Calculated properties

compound & space group & method & electron effective mass m* [m0] \\
\hline
TcH3C2O2Cl2 & P-1 & r2SCAN+rVV10 & 33.00 \\
W3S2Se4 & P3m1 & HLE16 & 0.53 \\
KScS2 & P63/mmc & DFT (r2SCAN) & 0.79 \\
AuGaI4 & I-4 & r2SCAN+rVV10 & 0.66 \\
NaH$_{3}$O$_{2}$ & Pbca, no. 61 & r2SCAN+D3(BJ) & 0.50 \\
Rh$_{4}$BaS$_{8}$ & C2/m, no. 12 & DFT (r2SCAN) & 1.00 \\
Cu$_{2}$La$_{2}$O$_{5}$ & P4$_{2}$/m, no. 84 & DFT (r2SCAN) & 8.00 \\
MgSbSe$_{2}$Br & C2/m, no. 12 & DFT (PBEsol) & 0.29 \\